Computed values

| crystal | space group | functional | result | experiment |
|---|---|---|---|---|
| chalcopyrite Ga0.5Al0.5As | #122 | GGA-PBEsol | calculated density 4.483 g cm⁻³; average nearest-neighbor distance 2.456 angstrom; lattice constant a 5.673 angstrom; cell length c 11.35 angstrom; As-site bond length averaged over the 4 nearest neighbours 2.457 angstrom | - |
| tetragonal KGaHF3 | #100 | r2SCAN+rVV10 | calculated density 3.30 g cm⁻³; atomization energy per atom 3.82 eV per atom | - |
| orthorhombic Sr2NbN3 | #36 | r²SCAN | calculated density 4.57 g cm⁻³; ΔE vs. competing phases -200 meV/atom; atomization energy per atom 5.35 eV per atom | - |
| tetragonal SrOs2B2 | #139 | r²SCAN | calculated density 9.52 g cm⁻³; atomization energy per atom 6.39 eV per atom; Fermi-level density of states 0.638 per eV per atom | - |
| MnAu4 | I4/m | r²SCAN | calculated density 16.42 g cm⁻³; ΔE vs. competing phases -19 meV/atom; atomization energy per atom 3.58 eV per atom; Fermi-level density of states 0.29 per eV per atom | density 16.7 g/cm³ (ordered tetragonal) |
| hexagonal Ca2MgIr3 | #194 | r²SCAN | calculated density 10.19 g cm⁻³; atomization energy per atom 4.99 eV per atom; Fermi-level density of states 0.903 per eV per atom | - |
| orthorhombic CuSbF7 | #74 | r²SCAN | calculated density 3.74 g cm⁻³; ΔE vs. competing phases -13 meV/atom; atomization energy per atom 3.66 eV per atom | - |
| rhombohedral ZrVN2 | #166 | GGA-PBEsol | calculated density 6.983 g cm⁻³; average nearest-neighbor distance 2.137 angstrom; lattice constant a 3.091 angstrom; cell length c 14.68 angstrom; V-site bond length averaged over the 6 nearest neighbours 2.108 angstrom | - |
| Be-based ZIF bearing H at ring positions 2, 4 and 5 | - | PBE-D3 | calculated density 0.764 g cm⁻³; largest included sphere diameter 11.1 angstrom | - |
| tetragonal KMn2As2 | #139 | r²SCAN | calculated density 4.37 g cm⁻³; ΔE vs. competing phases -27 meV/atom; atomization energy per atom 3.23 eV per atom; Fermi-level density of states 0.32 per eV per atom | - |
| orthorhombic ZnAu(CN)3 | #46 | r²SCAN | calculated density 3.01 g cm⁻³; ΔE vs. competing phases 295 meV/atom; atomization energy per atom 5.05 eV per atom | - |
| trigonal Li2CePb3 | #164 | GGA-PBE | calculated density 8.36 g cm⁻³; ΔE vs. competing phases 26 meV/atom; atomization energy per atom 3.07 eV per atom; Fermi-level density of states 0.94 per eV per atom | - |
| hexagonal Li2NiN | #191 | r²SCAN | calculated density 3.36 g cm⁻³; atomization energy per atom 3.53 eV per atom; Fermi-level density of states 0.31 per eV per atom | - |
| orthorhombic K3CuO4 | #71 | r²SCAN | calculated density 2.96 g cm⁻³; ΔE vs. competing phases 144 meV/atom; atomization energy per atom 3.25 eV per atom | - |
| triclinic Mn3O2(PO4)2 | #2 | r2SCAN+U | calculated density 3.83 g cm⁻³ | - |
| monoclinic ordered GeSe0.5S0.5 | #11 | r2SCAN+rVV10 | calculated density 4.76 g cm⁻³; ΔE vs. competing phases 30 meV/atom; atomization energy per atom 3.72 eV per atom | - |
| orthorhombic LiTlS2 | #33 | r²SCAN | calculated density 4.79 g cm⁻³; ΔE vs. competing phases -23 meV/atom; atomization energy per atom 3.15 eV per atom | - |
| trigonal PrAl2Si2 | #164 | GGA-PBE | calculated density 3.89 g cm⁻³; ΔE vs. competing phases 11 meV/atom; Fermi-level density of states 0.36 per eV per atom | - |
| rhombohedral InSnBi7 | #166 | r²SCAN | calculated density 8.45 g cm⁻³; ΔE vs. competing phases 58 meV/atom; atomization energy per atom 2.37 eV per atom; Fermi-level density of states 0.25 per eV per atom | - |
| U3ZrSb5 | P63/mcm | r2SCAN+rVV10 | calculated density 10.03 g cm⁻³; atomization energy per atom 4.95 eV per atom; Fermi-level density of states 0.57 per eV per atom | - |
| monoclinic ReOsSi4 | #8 | r²SCAN | calculated density 9.40 g cm⁻³; atomization energy per atom 6.07 eV per atom; Fermi-level density of states 0.24 per eV per atom | - |
| orthorhombic copper germanium selenide | #44 | r2SCAN+rVV10 | calculated density 5.69 g cm⁻³; atomization energy per atom 3.69 eV per atom; Fermi-level density of states 0.11 per eV per atom | density 5.57 g/cm³ |
| orthorhombic Tm3SiN | #74 | r²SCAN | calculated density 9.40 g cm⁻³; Fermi-level density of states 0.664 per eV per atom | - |
| tetragonal NaLi2AlAs2 | #122 | r²SCAN | calculated density 2.99 g cm⁻³; ΔE vs. competing phases 37 meV/atom; atomization energy per atom 2.99 eV per atom | - |
| rhombohedral Ba2NbSbO6 | #146 | r2SCAN+rVV10 | calculated density 6.10 g cm⁻³; atomization energy per atom 5.85 eV per atom | - |
| trigonal CsBeVO4 | #164 | r2SCAN+rVV10 | calculated density 4.06 g cm⁻³; atomization energy per atom 5.71 eV per atom | - |
| tetragonal Ag2MnI4 | #121 | r2SCAN+U | calculated density 4.87 g cm⁻³; ΔE vs. competing phases 14 meV/atom | - |
| tetragonal K2GeO2F2 | #139 | r²SCAN | calculated density 3.92 g cm⁻³; ΔE vs. competing phases 145 meV/atom; atomization energy per atom 4.18 eV per atom | - |
| trigonal potassium fluoborate | #152 | r²SCAN | calculated density 2.29 g cm⁻³; atomization energy per atom 4.99 eV per atom | KBF4 (orthorhombic, Pnma): density 2.505 g/cm³ (298 K) |
| orthorhombic MoReOs | #38 | r²SCAN | calculated density 17.66 g cm⁻³; atomization energy per atom 7.02 eV per atom; Fermi-level density of states 0.78 per eV per atom | - |
| trigonal KCoFe3O7 | #143 | r2SCAN+U | calculated density 4.01 g cm⁻³ | - |
| FeOCl | P4/nmm | r2SCAN+U+rVV10 | calculated density 3.09 g cm⁻³ | FeOCl (Pmmn): density 3.606 g/cm³ (single crystal, X-ray density) |